Simulation summary

RbAgCoBr$_{5}$ [C2/c]
functional: r2SCAN+U+rVV10
Co–Br nearest-neighbor distance: 2.40 Å
Ag–Br nearest-neighbor distance: 2.53 Å
Rb–Br nearest-neighbor distance: 3.40 Å

TbTmSi$_{2}$O$_{7}$ [C2]
functional: r²SCAN
Si–O nearest-neighbor distance: 1.62 Å
Tm–O nearest-neighbor distance: 2.21 Å
Tb–O nearest-neighbor distance: 2.25 Å

CeZnSbN [P4/nmm]
functional: r²SCAN
Ce–N nearest-neighbor distance: 2.31 Å
Zn–Sb nearest-neighbor distance: 2.71 Å

Cu$_{3}$RhF$_{9}$ [Cc]
functional: r²SCAN
Cu–F nearest-neighbor distance: 1.81 Å
Rh–F nearest-neighbor distance: 1.93 Å

Ti5Co3 [P4/mmm]
functional: r²SCAN
Ti–Co nearest-neighbor distance: 2.58 Å

K$_{2}$CuAsBr$_{6}$ [Fm$\bar{3}$m]
functional: r2SCAN+rVV10
Cu–Br nearest-neighbor distance: 2.58 Å
As–Br nearest-neighbor distance: 2.65 Å
K–Br nearest-neighbor distance: 3.70 Å

Co$_{3}$Ir$_{2}$ [P2/c]
functional: r²SCAN
d$_{NN}$(Co–Co): 2.34 Å
Co–Ir nearest-neighbor distance: 2.54 Å

RaAmTa$_{2}$O$_{7}$ [Immm]
functional: r²SCAN
Ta–O nearest-neighbor distance: 1.86 Å
Am–O nearest-neighbor distance: 2.56 Å
Ra–O nearest-neighbor distance: 2.77 Å

Ni$_{2}$Rh$_{6}$Zn [C2/c]
functional: r²SCAN
Ni–Rh nearest-neighbor distance: 2.60 Å
Rh–Zn nearest-neighbor distance: 2.64 Å

YIn$_{5}$ [Cmmm]
functional: r²SCAN
d$_{NN}$(In–In): 3.21 Å
Y–In nearest-neighbor distance: 3.30 Å

MgInRhO$_{4}$ [P4$_{1}$22]
functional: r²SCAN
In–O nearest-neighbor distance: 2.05 Å
Rh–O nearest-neighbor distance: 2.05 Å
Mg–O nearest-neighbor distance: 2.07 Å

YSc$_{4}$S$_{4}$ [C2/m]
functional: r²SCAN
Sc–S nearest-neighbor distance: 2.54 Å
Y–S nearest-neighbor distance: 2.68 Å

Ba2Fe2O5 [Imma]
functional: r2SCAN+U
Fe–O nearest-neighbor distance: 1.86 Å
Ba–O nearest-neighbor distance: 2.64 Å

CeAmV$_{2}$O$_{8}$ [I$\bar{4}$m2]
functional: r2SCAN+U
V–O nearest-neighbor distance: 1.71 Å
Am–O nearest-neighbor distance: 2.41 Å
Ce–O nearest-neighbor distance: 2.41 Å

MgPt$_{9}$Sb$_{2}$ [P4/mmm]
functional: r²SCAN
Pt–Sb nearest-neighbor distance: 2.78 Å
Mg–Pt nearest-neighbor distance: 2.80 Å
d$_{NN}$(Pt–Pt): 2.80 Å

K$_{3}$NbO(PO$_{4}$)$_{2}$ [P2$_{1}$/c]
functional: r²SCAN
P–O nearest-neighbor distance: 1.50 Å
Nb–O nearest-neighbor distance: 1.75 Å
K–O nearest-neighbor distance: 2.62 Å

Sr$_{6}$Ca$_{2}$MnFe$_{7}$O$_{24}$ [Cmm2]
functional: r2SCAN+U
Fe–O nearest-neighbor distance: 1.88 Å
Mn–O nearest-neighbor distance: 1.90 Å
Ca–O nearest-neighbor distance: 2.65 Å
Sr–O nearest-neighbor distance: 2.69 Å

Eu$_{5}$Pb$_{3}$ [I4/mcm]
functional: r²SCAN
d$_{NN}$(Eu–Eu): 3.23 Å
d$_{NN}$(Pb–Pb): 3.23 Å
Eu–Pb nearest-neighbor distance: 3.32 Å

MnSiON [Pca21]
functional: r²SCAN
Si–O nearest-neighbor distance: 1.68 Å
Si–N nearest-neighbor distance: 1.76 Å
Mn–N nearest-neighbor distance: 2.04 Å

Fe2AlSi [Pm-3m]
functional: r²SCAN
Fe–Si nearest-neighbor distance: 2.33 Å
Fe–Al nearest-neighbor distance: 2.43 Å

Ba2IrPtZn6 [Fm-3m]
functional: r²SCAN
Ir–Zn nearest-neighbor distance: 2.43 Å
Pt–Zn nearest-neighbor distance: 2.45 Å
Ba–Zn nearest-neighbor distance: 3.45 Å

Y$_{5}$Co$_{5}$Ga [Cmcm]
functional: r²SCAN
d$_{NN}$(Co–Co): 2.23 Å
Co–Ga nearest-neighbor distance: 2.47 Å
Y–Co nearest-neighbor distance: 2.90 Å

SrMgAg$_{4}$Zn$_{2}$ [R$\bar{3}$m]
functional: r²SCAN
Mg–Ag nearest-neighbor distance: 2.61 Å
Ag–Zn nearest-neighbor distance: 2.70 Å
Sr–Ag nearest-neighbor distance: 3.27 Å

Hf$_{2}$ZrN [Pnna]
functional: r²SCAN
Hf–N nearest-neighbor distance: 2.22 Å
Zr–N nearest-neighbor distance: 2.28 Å

Y4FeSb [C2/c]
functional: r²SCAN
Y–Fe nearest-neighbor distance: 2.87 Å
Y–Sb nearest-neighbor distance: 3.20 Å

Sr$_{2}$Bi$_{3}$ [Immm]
functional: r2SCAN+rVV10
d$_{NN}$(Bi–Bi): 3.23 Å
Sr–Bi nearest-neighbor distance: 3.49 Å

LaIrZn$_{2}$Al [Imm2]
functional: r²SCAN
Ir–Al nearest-neighbor distance: 2.49 Å
Ir–Zn nearest-neighbor distance: 2.54 Å
d$_{NN}$(Zn–Zn): 2.57 Å
La–Ir nearest-neighbor distance: 3.20 Å

C$_{17}$H$_{16}$N$_{4}$S [P$\bar{1}$]
functional: r2SCAN+rVV10
H–N nearest-neighbor distance: 1.02 Å
C–H nearest-neighbor distance: 1.08 Å
C–N nearest-neighbor distance: 1.18 Å
d$_{NN}$(C–C): 1.37 Å
C–S nearest-neighbor distance: 1.63 Å

Sr$_{2}$MnAsO$_{6}$ [I4/m]
functional: r2SCAN+U
As–O nearest-neighbor distance: 1.80 Å
Mn–O nearest-neighbor distance: 1.93 Å
Sr–O nearest-neighbor distance: 2.62 Å

CsPbScTe$_{3}$ [P2$_{1}$/m]
functional: r2SCAN+rVV10
Sc–Te nearest-neighbor distance: 2.88 Å
Pb–Te nearest-neighbor distance: 2.94 Å
Cs–Te nearest-neighbor distance: 3.69 Å

Ca3Pd7Ga4 [C2/m]
functional: r²SCAN
Pd–Ga nearest-neighbor distance: 2.51 Å
Ca–Ga nearest-neighbor distance: 2.96 Å
Ca–Pd nearest-neighbor distance: 3.00 Å

Bi$_{2}$Se$_{4}$Cl$_{7}$ [P$\bar{1}$]
functional: r2SCAN+rVV10
d$_{NN}$(Se–Se): 2.32 Å
Bi–Cl nearest-neighbor distance: 2.54 Å